Simulation summary

We ran PBE on Cd$_{2}$STe (P3m1) and found that its unit cell volume is 124.2 Å³ and its number of formula units Z is 1.
We ran PBEsol on MgZr3Ir2NiAl2 (Amm2) and found that its unit cell volume (18 atoms) is 304.4 Å³.
We ran PET-OMAD-S (machine-learned potential) on ordered Cd$_{0.25}$Zn$_{0.75}$O (Amm2) and found that its volume of the conventional unit cell (16 atoms) is 204.7 Å³.
We ran optB88-vdW on AlInZn$_{3}$S$_{6}$ (R3) and found that its unit cell volume (hexagonal axes, 33 atoms) is 728.9 Å³ and its volume per atom is 22.09 Å³.
We ran r2SCAN on InSc$_{2}$S$_{4}$ (C2/m) and found that its cell volume V (Z = 4) is 644.8 Å³.
When Ag$_{5}$Mg$_{12}$La$_{2}$ (R-3m) is calculated with r2SCAN, the conventional cell volume (hexagonal axes, 57 atoms) is 1269 Å³ and the volume per atom is 22.27 Å³.
When ZnHgCd$_{2}$Se$_{4}$ (Imm2) is calculated with PBEsol, the unit cell volume is 859.7 Å³, the number of formula units Z is 4 and the volume per atom is 26.87 Å³.
When ordered Sn$_{0.5}$Si$_{0.5}$Ge$_{2}$C (Pm) is calculated with GFN1-xTB (tight binding), the unit cell volume (8 atoms) is 131.8 Å³.